Simulation summary

Rb5Ge2O6 (#15) by DFT-r2SCAN => energy above the ground-state hull 129 meV/atom, cohesive energy (E_coh) 3.87 eV/atom, density of states at the Fermi energy 0.12 per eV per atom, band value of the electronic specific heat coefficient 3.6 mJ/(mol K²), calculated density 3.74 g/cc
In3ZnY3Ge2 (#189) by DFT-r2SCAN => energy above the ground-state hull 79 meV/atom, cohesive energy (E_coh) 3.83 eV/atom, density of states at the Fermi energy 0.36 per eV per atom, band value of the electronic specific heat coefficient 7.56 mJ/(mol K²), calculated density 6.75 g/cc
InAg2F6 (#136) by DFT-r2SCAN => energy above the ground-state hull 27 meV/atom, cohesive energy (E_coh) 3.42 eV/atom, density of states at the Fermi energy 0.32 per eV per atom, band value of the electronic specific heat coefficient 6.84 mJ/(mol K²), calculated density 5.42 g/cc
ZnP3O9 (#9) by DFT-r2SCAN => energy above the ground-state hull 98 meV/atom, cohesive energy (E_coh) 4.87 eV/atom, density of states at the Fermi energy 0.27 per eV per atom, band value of the electronic specific heat coefficient 8.3 mJ/(mol K²), calculated density 3.10 g/cc
Mg9LaCa2 (#166) by DFT-r2SCAN => energy above the ground-state hull 22 meV/atom, cohesive energy (E_coh) 2.06 eV/atom, density of states at the Fermi energy 0.65 per eV per atom, band value of the electronic specific heat coefficient 18.2 mJ/(mol K²), calculated density 2.22 g/cc
Mg3Rh2In2 (R-3m) by DFT-r2SCAN => energy above the ground-state hull 20 meV/atom, cohesive energy (E_coh) 3.42 eV/atom, density of states at the Fermi energy 0.43 per eV per atom, band value of the electronic specific heat coefficient 7.14 mJ/(mol K²), calculated density 6.57 g/cc
Bi5NiBa2 (#107) by r2SCAN+rVV10 => energy above the ground-state hull 137 meV/atom, cohesive energy (E_coh) 3.24 eV/atom, density of states at the Fermi energy 0.46 per eV per atom, band value of the electronic specific heat coefficient 8.64 mJ/(mol K²), calculated density 8.47 g/cc, DFT+SOC formation energy -0.484 eV/atom
Bi2SnMg8 (#12) by DFT-r2SCAN => energy above the ground-state hull 113 meV/atom, cohesive energy (E_coh) 2.06 eV/atom, density of states at the Fermi energy 0.38 per eV per atom, band value of the electronic specific heat coefficient 9.8 mJ/(mol K²), calculated density 4.58 g/cc, DFT+SOC formation energy -0.093 eV/atom
Pt3PdNi3 (#148) by DFT-r2SCAN => energy above the ground-state hull 54 meV/atom, cohesive energy (E_coh) 5.07 eV/atom, density of states at the Fermi energy 0.98 per eV per atom, band value of the electronic specific heat coefficient 16.10 mJ/(mol K²), calculated density 15.29 g/cc, DFT+SOC formation energy -0.054 eV/atom
CaYNi8C2 (P6/mmm) by DFT-r2SCAN => energy above the ground-state hull 34 meV/atom, cohesive energy (E_coh) 5.09 eV/atom, density of states at the Fermi energy 0.78 per eV per atom, band value of the electronic specific heat coefficient 22.1 mJ/(mol K²), calculated density 7.22 g/cc
ZnAu6Ag3 (#11) by DFT-r2SCAN => energy above the ground-state hull 7 meV/atom, cohesive energy (E_coh) 3.16 eV/atom, density of states at the Fermi energy 0.28 per eV per atom, band value of the electronic specific heat coefficient 6.7 mJ/(mol K²), calculated density 15.25 g/cc, DFT+SOC formation energy -0.101 eV/atom
Al5NiSc3 (#189) by DFT-r2SCAN => energy above the ground-state hull 0.0 meV/atom, cohesive energy (E_coh) 4.44 eV/atom, density of states at the Fermi energy 0.30 per eV per atom, band value of the electronic specific heat coefficient 6.39 mJ/(mol K²), calculated density 3.45 g/cc
PtCuCl5 (#15) by r2SCAN+rVV10 => energy above the ground-state hull 67 meV/atom, cohesive energy (E_coh) 3.05 eV/atom, density of states at the Fermi energy 0.60 per eV per atom, band value of the electronic specific heat coefficient 9.80 mJ/(mol K²), calculated density 4.50 g/cc, DFT+SOC formation energy -0.653 eV/atom
GaAuSrBa (#38) by DFT-r2SCAN => energy above the ground-state hull 74 meV/atom, cohesive energy (E_coh) 3.10 eV/atom, density of states at the Fermi energy 0.78 per eV per atom, band value of the electronic specific heat coefficient 7.32 mJ/(mol K²), calculated density 6.27 g/cc, DFT+SOC formation energy -0.592 eV/atom
CoFe2CrP2 (#26) by DFT-r2SCAN => energy above the ground-state hull 40 meV/atom, cohesive energy (E_coh) 4.48 eV/atom, density of states at the Fermi energy 0.43 per eV per atom, band value of the electronic specific heat coefficient 6.06 mJ/(mol K²), calculated density 6.94 g/cc
ZnAuNbTa (#35) by DFT-r2SCAN => energy above the ground-state hull 85 meV/atom, cohesive energy (E_coh) 4.94 eV/atom, density of states at the Fermi energy 0.51 per eV per atom, band value of the electronic specific heat coefficient 4.84 mJ/(mol K²), calculated density 13.26 g/cc, DFT+SOC formation energy -0.125 eV/atom